{"formula": "Y2ScIn2", "sg": "P4/mbm, #127", "xc": "r²SCAN", "unit cell volume [Å³]": 274.0, "number of atoms in the cell": 10}
{"formula": "TaAuAl", "sg": "P4/nmm, #129", "xc": "r²SCAN+SOC", "unit cell volume (Z = 2) [Å³]": 101.9}
{"formula": "sodium hydrosulfide", "sg": "I4/m, #87", "xc": "PBEsol+D3", "unit cell volume (Z = 8) [Å³]": 381.4}
{"formula": "Li2AlGaSe4", "sg": "P-42m, #111", "xc": "GGA-PBEsol", "unit cell volume [Å³]": 181.6, "number of formula units Z": 1}
{"formula": "Na2LiMg(CO3)(PO4)", "sg": "P21/m", "xc": "r²SCAN+U", "unit cell volume (26 atoms) [Å³]": 289.9}
{"formula": "Cu2NiZrO4", "sg": "P2/m, #10", "xc": "PET-OMat-S (machine-learned potential)", "unit cell volume [Å³]": 101.9, "number of atoms in the cell": 8}
{"formula": "lacunar spinel AlV4S8", "sg": "F-43m, #216", "xc": "optB86b-vdW", "unit cell volume (52 atoms) [Å³]": 884.0}
{"formula": "Mo2RuSb7", "sg": "I4/mmm, #139", "xc": "r²SCAN", "unit cell volume [Å³]": 866.4, "number of formula units Z": 4}
{"formula": "rhombohedral boron monosulfide", "xc": "r²SCAN+rVV10", "unit cell volume (hexagonal axes) [Å³]": 164.6, "number of atoms in the cell": 12}
{"formula": "BeGa2Se4", "sg": "I-4, #82", "xc": "r²SCAN+rVV10", "unit cell volume (14 atoms) [Å³]": 308.4, "volume per atom [Å³]": 22.03}
{"formula": "LaBiO2S", "sg": "I4mm, #107", "xc": "DFT-LDA", "unit cell volume (Z = 2) [Å³]": 175.9}
{"formula": "Sr5Hg2Si", "sg": "I4/mcm", "xc": "r²SCAN", "unit cell volume (32 atoms) [Å³]": 1133, "volume per atom [Å³]": 35.41}
{"formula": "Ni3Co4", "sg": "I4/mmm, #139", "xc": "GGA-PBEsol", "unit cell volume (Z = 2) [Å³]": 145.1}
{"formula": "CoPt3", "sg": "C2/m, #12", "xc": "GGA-PBEsol", "unit cell volume [Å³]": 112.9, "number of formula units Z": 2}
{"formula": "Cs3K3BrCl2I3", "sg": "Cm, #8", "xc": "PET-OMAD-S (machine-learned potential)", "unit cell volume (24 atoms) [Å³]": 1021}
{"formula": "Mg9In2O12", "sg": "C2/m, #12", "xc": "HSEsol", "unit cell volume [Å³]": 459.5, "number of formula units Z": 2}
{"formula": "zirconium titanate", "sg": "P21212, #18", "xc": "MACE-MPA-0 (machine-learned potential)", "unit cell volume (12 atoms) [Å³]": 141.4}
{"formula": "URh2Si2", "sg": "I4/mmm, #139", "xc": "HSE", "unit cell volume [Å³]": 162.1, "number of atoms in the cell": 10}
{"formula": "Sc4In3YN8", "sg": "Pm", "xc": "MACE-MPA-0 (machine-learned potential)", "unit cell volume [Å³]": 200.2, "number of formula units Z": 1}
{"formula": "CoP6Te2", "sg": "P-62m", "xc": "GGA-PBE", "unit cell volume [Å³]": 193.9, "number of formula units Z": 1}
{"formula": "Hf4Cu4Sn2Si2AsP3", "sg": "Fmm2", "xc": "r²SCAN", "unit cell volume [Å³]": 1040, "number of atoms in the cell": 64}
{"formula": "CdCu3S3Se", "sg": "Amm2, #38", "xc": "PET-MAD-S 1.6 (machine-learned potential)", "unit cell volume (Z = 2) [Å³]": 313.7}
{"formula": "Zr4AlB7", "sg": "P-6m2", "xc": "r²SCAN+D3(BJ)-ATM", "unit cell volume (12 atoms) [Å³]": 133.5}
{"formula": "tin tetrachloride", "sg": "P2/c, #13", "xc": "PBE+D3(BJ)", "remark": "doubtful", "unit cell volume (10 atoms) [Å³]": 272.1}
{"formula": "Si5Ge2CSn2", "sg": "Imm2, #44", "xc": "PET-MAD-S 1.6 (machine-learned potential)", "unit cell volume [Å³]": 418.1, "number of formula units Z": 2}
{"formula": "EuNi3N3", "sg": "C2/c", "xc": "r²SCAN+rVV10", "unit cell volume [Å³]": 319.8, "number of atoms in the cell": 28}
{"formula": "K2Te", "sg": "Fm-3m", "xc": "GGA-PBE", "unit cell volume (12 atoms) [Å³]": 557.9}
{"formula": "Al5PAs4", "sg": "R3m, #160", "xc": "PET-MAD-S 1.6 (machine-learned potential)", "unit cell volume (hexagonal axes) [Å³]": 672.9, "number of formula units Z": 3, "volume per atom [Å³]": 22.43}
{"formula": "Tl2CrFI3", "sg": "Immm, #71", "xc": "GGA-PBEsol", "unit cell volume (14 atoms) [Å³]": 417.1}
{"formula": "In2AsS", "sg": "P4/mmm, #123", "xc": "r²SCAN", "unit cell volume (Z = 1) [Å³]": 89.44, "volume per atom [Å³]": 22.36}
{"formula": "Co6GaSn", "sg": "P4/mmm, #123", "xc": "r²SCAN", "unit cell volume [Å³]": 97.60, "number of formula units Z": 1}
{"formula": "lanthanum tantalate", "sg": "I-4m2, #119", "xc": "GGA-PBEsol", "unit cell volume [Å³]": 192.2, "number of atoms in the cell": 12}